DFT results

formula & space group & system & theory & ΔM$_{net}$ [Bohr magnetons] \\
\hline
Na2ZrSe3 & C2/m & neutral Zr vacancy, Zr-rich & r2SCAN meta-GGA & 0.0 \\